Calculated properties

When MgCdS2 [Pna21] is calculated with r2SCAN, the strongest infrared line is 324 cm-1, the strongest infrared line's intensity is 194 km/mol, the total infrared intensity is 1308 km/mol and the highest polar longitudinal frequency is 397 cm-1.
When K6HgSe4 [P63mc] is calculated with r²SCAN+rVV10 and r²SCAN, the strongest infrared line is 126 cm-1, the strongest infrared line's intensity is 312 km/mol, the total infrared intensity is 1203 km/mol and the highest polar longitudinal frequency is 190 cm-1.